DFT results

According to r2SCAN+U, a neutral missing silicon atom in melilite-type Ba<sub>2</sub>CoSi<sub>2</sub>O<sub>7</sub> (Si-rich conditions) has a change in total magnetic moment of 0.0 μ_B.
At the r2SCAN level, a neutral missing calcium atom in scheelite-type CaMoO<sub>4</sub> (Ca-rich conditions) shows a change in total magnetic moment of 0.0 μ_B.
At the r2SCAN level, a neutral missing calcium atom in monoclinic Sr<sub>2</sub>CaWO<sub>6</sub> (Ca-rich conditions) shows a change in total magnetic moment of 0.0 μ_B.